{"formula": "ScPtAu₂", "sg": "I4̄m2", "xc": "DFT-r2SCAN", "worst-axis ρ0λ [×10⁻¹⁶ Ω m²]": 19.6}
{"formula": "TiP₂O₆F₂", "sg": "P3̄m1", "xc": "HISS", "average electron effective mass [m_0]": 1.46}
{"formula": "Ga2TeSe4", "sg": "I4/m", "xc": "r²SCAN + spin-orbit coupling", "Seebeck coefficient at zero doping and T = 900 K [uV/K]": -446}
{"formula": "Sc₃AsOS₂", "sg": "C2/m", "xc": "DFT-PBEsol", "mean atomic volume [Å³ per atom]": 18.6}
{"formula": "ScCoPdIn", "sg": "F4̄3m", "xc": "DFT-r2SCAN", "In 5s orbital occupancy per atom": 1.2, "occupied In 5s band centre relative to EF [eV]": -6.37, "In 5p orbital occupancy per atom": 2.7, "occupied In 5p band centre relative to EF [eV]": -2.87}
{"formula": "BaNi", "sg": "P6₃/mmc", "xc": "r²SCAN+rVV10", "average volume of barium atoms by Bader partitioning [Å^3]": 42.6, "average volume of nickel atoms by Bader partitioning [Å^3]": 20.4}
{"formula": "F-43m ZnTe(110) on Pnma YAlO3(001)", "xc": "r²SCAN+rVV10", "work per unit area to separate the interface into two free surfaces [J m⁻²]": 0.69, "shortest interatomic distance across the interface [angstrom]": 1.96, "interface dipole barrier [eV]": 0.46}
{"formula": "SrAu2ZnIn", "sg": "I-4m2", "xc": "DFT-r2SCAN", "Sr 4d PDOS at EF (states/eV/Sr atom)": 0.66, "Au 5d PDOS at EF (states/eV/Au atom)": 0.084, "Zn 3d PDOS at EF (states/eV/Zn atom)": 0.006, "In 5s PDOS at EF (states/eV/In atom)": 0.081, "In 5p PDOS at EF (states/eV/In atom)": 0.70}